Computed values

Al4Ir3La2Pd (space group P-4m2), neutral point defect Al(i), supercell size: 40 atoms by PBEsol -> DOS within ~0.4 eV of EF 0.605 states/eV per atom
MnP-type NiSi (space group Pnma) by PBEsol -> DOS within ~0.4 eV of EF 0.270 states/eV per atom
Ba2PdZn3Ga4 (space group P-4m2), neutral Pd-on-Zn antisite (4-fold site), 30-atom cell by r²SCAN -> DOS within ~0.4 eV of EF 0.446 states/eV per atom
C4Ge2Si3Sn3 (space group P3m1), at p = 3 GPa by rVV10 -> DOS within ~0.4 eV of EF 0.138 states/eV per atom
Sr3Ag2Zn2P4 (space group P-3m1), -1.2% biaxial strain in the (10-10) plane by HSE06 -> DOS within ~0.4 eV of EF 0.024 states/eV per atom
CuS4Ta2 (space group P3m1), point defect Br(S) (site 4 of 4), substitution level 1/16 by LDA -> DOS within ~0.4 eV of EF 0.322 states/eV per atom
AgCo3NbNi (space group R3m) by r²SCAN -> DOS within ~0.4 eV of EF 0.806 states/eV per atom, spin polarization near EF -36.32 %, maximum local spin moment 1.658 μB
IrLiO6Pb2 (space group R3) by vdW-DF-C09 -> DOS within ~0.4 eV of EF 0.372 states/eV per atom
Fe3Pd2Pt (space group Pmmm) by PBEsol -> DOS within ~0.4 eV of EF 0.752 states/eV per atom, spin polarization near EF -46.23 %, maximum local spin moment 2.992 μB
Bi2S7Sr2 (space group Imma) by HSE06 -> DOS within ~0.4 eV of EF 0.199 states/eV per atom
C4HfV3 (space group R-3m) by r²SCAN+SOC -> DOS within ~0.4 eV of EF 0.453 states/eV per atom
Ga3InSe4 (space group Pm-3m) by HSE06 -> DOS within ~0.4 eV of EF 0.341 states/eV per atom, highest Gamma-point phonon wavenumber of the calculated cell 166.3 1/cm